We ran GGA-PBEsol on Bi2In3Ba [No. 12] and found that its volume of the unit cell is 752.0 Å³ and its number of formula units Z is 4.

When In2S2Se [No. 9] is calculated with PET-OMat-S (machine-learned potential), the volume of the unit cell (20 atoms) is 586.7 Å³ and the volume per atom is 29.34 Å³.

When V2ScN2Cl [No. 187] is calculated with AM05, the volume of the unit cell is 71.70 Å³, the number of formula units Z is 1 and the volume per atom is 11.95 Å³.

We ran PET-MAD-S 1.6 (machine-learned potential) on ZrMo2N3 [No. 187] and found that its volume of the unit cell (12 atoms) is 127.0 Å³ and its volume per atom is 10.58 Å³.

When C2F6O3 [P-1] is calculated with r2SCAN+D3(BJ), the volume of the unit cell (Z = 2) is 268.1 Å³.

We ran CAM-B3LYP+SOC on ordered Cd0.125Mg0.375Zn0.5Se [No. 156] and found that its volume of the unit cell is 400.0 Å³ and its number of atoms in the cell is 16.

When Ge2BiSbSe6 [No. 146] is calculated with rVV10, the volume of the unit cell (hexagonal axes) is 843.6 Å³ and the number of atoms in the cell is 30.

When PbSrTe2 [No. 166] is calculated with GGA-PBEsol, the volume of the unit cell (hexagonal axes) is 419.9 Å³ and the number of atoms in the cell is 12.

When Ca2H3Br [No. 166] is calculated with r2SCAN+rVV10, the volume of the unit cell (hexagonal axes) is 279.7 Å³, the number of formula units Z is 3 and the volume per atom is 15.54 Å³.

We ran GGA-PBEsol on SnHfSr2O6 [No. 123] and found that its volume of the unit cell is 135.8 Å³ and its number of atoms in the cell is 10.

We ran PBE+U on VNiCaO4 [No. 59] and found that its volume of the unit cell (Z = 4) is 342.4 Å³.

We ran r2SCAN+U on GaCoSr2O5 [No. 36] and found that its volume of the unit cell (Z = 4) is 468.0 Å³ and its volume per atom is 13.00 Å³.

When In2SbTe3 [No. 71] is calculated with r2SCAN+rVV10, the volume of the unit cell (12 atoms) is 365.9 Å³ and the volume per atom is 30.49 Å³.

When Ti5Be4Zn [P4/mmm] is calculated with r²SCAN, the volume of the unit cell (10 atoms) is 131.0 Å³ and the volume per atom is 13.10 Å³.

When PtTiO4 [No. 10] is calculated with r2SCAN+D3(BJ), the volume of the unit cell (Z = 1) is 63.97 Å³.

We ran GGA-PBEsol on Li5PO [No. 123] and found that its volume of the unit cell (Z = 1) is 76.70 Å³.

When A15 Cr3Ru [Pm-3n] is calculated with HSEsol, the volume of the unit cell is 92.90 Å³ and the number of formula units Z is 2.

When Nb6InTe3Se5 [No. 174] is calculated with r²SCAN, the volume of the unit cell (Z = 1) is 328.6 Å³ and the volume per atom is 21.91 Å³.

When Zn2HgSe3 [No. 9] is calculated with Stillinger-Weber (force field), the volume of the unit cell (Z = 4) is 586.3 Å³.

When SnPd2Mg2 [No. 71] is calculated with r²SCAN, the volume of the unit cell is 186.8 Å³, the number of atoms in the cell is 10 and the volume per atom is 18.68 Å³.

We ran GGA-PBE on Zn2Hg2S3Se [No. 156] and found that its volume of the unit cell is 194.4 Å³ and its number of formula units Z is 1.

We ran r²SCAN on Mo4Nb2TaTi [No. 166] and found that its volume of the unit cell (hexagonal axes) is 394.2 Å³ and its number of atoms in the cell is 24.

When K2GeH3 [No. 156] is calculated with r²SCAN, the volume of the unit cell (6 atoms) is 177.1 Å³.

When Sn2GaSb [No. 160] is calculated with r2SCAN+rVV10, the volume of the unit cell (hexagonal axes) is 381.1 Å³, the number of atoms in the cell is 12 and the volume per atom is 31.76 Å³.

We ran PET-MAD-S 1.6 (machine-learned potential) on ZrVCN [P4/mmm] and found that its volume of the unit cell is 44.00 Å³, its number of atoms in the cell is 4 and its volume per atom is 11.00 Å³.

We ran HSE on CdB2O4 [No. 87] and found that its volume of the unit cell is 148.3 Å³, its number of formula units Z is 2 and its volume per atom is 10.59 Å³.

When cubic CsPbBr3 [Pm-3m] is calculated with GGA-PBEsol, the volume of the unit cell (Z = 1) is 203.1 Å³.

When MoZr2BCN [No. 63] is calculated with r²SCAN, the volume of the unit cell is 283.4 Å³, the number of formula units Z is 4 and the volume per atom is 11.81 Å³.

When Mo2Na2O7 [No. 64] is calculated with r²SCAN, the volume of the unit cell (88 atoms) is 1254 Å³ and the volume per atom is 14.25 Å³.

We ran MACE-MPA-0 (machine-learned potential) on Sn3SrBa2O9 [No. 164] and found that its volume of the unit cell (Z = 1) is 215.9 Å³ and its volume per atom is 14.39 Å³.

When HfTaC2 [No. 166] is calculated with PET-OMAD-S (machine-learned potential), the volume of the unit cell (hexagonal axes) is 138.0 Å³, the number of formula units Z is 3 and the volume per atom is 11.50 Å³.

When NbCs2O3F [No. 107] is calculated with GGA-PBEsol, the volume of the unit cell (Z = 2) is 253.9 Å³.